crystal & symmetry & method & C$_{abs}$/V of a small sphere in water (400–700 nm) [μm²/μm³] & C$_{abs}$/V of a small sphere in water (700–1350 nm) [μm²/μm³] \\
\hline
La3 P1 Te2 & C2/m & r2SCAN+rVV10 & 8.3 & 21 \\
Ca1 Se4 Sr1 Y2 & P2/m & r2SCAN+rVV10 & 11 & 34 \\
Ga8 La3 Rh3 & Immm & DFT-r2SCAN & 13 & 4.5 \\
C1 Co2 Ge1 Sc1 & Cmcm & DFT-r2SCAN & 14 & 4.4 \\
Al1 Sc2 Zr1 & I$\bar{4}$m2 & DFT-r2SCAN & 16 & 4.2 \\
As5 Hf1 La4 & I4 & r2SCAN+rVV10 & 11 & 3.3 \\
Co1 Fe2 In1 N1 & P4/mmm & DFT-r2SCAN & 13 & 6.0 \\
Ga5 Mg7 Sn1 & Imm2 & DFT-r2SCAN & 6.5 & 1.5 \\
ordered Nb$_{3}$In$_{0.5}$Al$_{0.5}$ & Pm$\bar{3}$ & DFT-r2SCAN & 12 & 4.6 \\
La2NiRh & Amm2 & DFT-r2SCAN & 14 & 4.5 \\
V9Mn2 & C2/m & DFT-r2SCAN & 9.5 & 4.1 \\
Mg2Zr3NiIr2Al & Amm2 & DFT-r2SCAN & 15 & 4.9 \\